First-principles data

DFT (PBEsol) run on K2NiF4-type Sr₂MnO₄ (remark: not the ground state) finished: magnetic moment = 3.00 μB per formula unit
HSEsol run on CsMg₄P₃ [R3̄m] finished: magnetic moment = 0.00 μB per formula unit
r2SCAN+rVV10 run on Co2ScTaN4 [P-3m1] finished: magnetic moment = 0.00 μB per formula unit
hybrid DFT (HSE06) run on CsAlTe₂ [C2/c] finished: magnetic moment = 0.00 μB per formula unit